Calculated properties

compound; symmetry; method; result
calcium ferrite-type strontium indate; -; r²SCAN; "In–O nearest-neighbor distance 2.15 Å; Sr–O nearest-neighbor distance 2.54 Å"
PrFeGe2O7; P21/c; r2SCAN+U; "Ge–O nearest-neighbor distance 1.71 Å; Fe–O nearest-neighbor distance 1.90 Å; Pr–O nearest-neighbor distance 2.39 Å"
monoclinic C14H12CuN6NiO2; #15; r2SCAN+rVV10; "O–H nearest-neighbor distance 0.97 Å; C–H nearest-neighbor distance 1.08 Å; C–N nearest-neighbor distance 1.16 Å; distance between nearest carbon atoms 1.38 Å; Ni–C nearest-neighbor distance 1.83 Å; Cu–N nearest-neighbor distance 1.94 Å"
monoclinic Li4CuOsO6; #5; r²SCAN; "Os–O nearest-neighbor distance 1.94 Å; Cu–O nearest-neighbor distance 2.01 Å; Li–O nearest-neighbor distance 2.05 Å"